First-principles data

r²SCAN+rVV10 gives orthorhombic Ag2S4SbSn (Pmn21, orthorhombic) an absorptive part of the interband relative permittivity at 0.5 eV of 44, an absorptive part of the interband relative permittivity at 0.75 eV of 11, an absorptive part of the interband relative permittivity at 1 eV of 6.5, an absorptive part of the interband relative permittivity at 1.25 eV of 8.6, an absorptive part of the interband relative permittivity at 1.5 eV of 12 and an absorptive part of the interband relative permittivity at 2 eV of 14.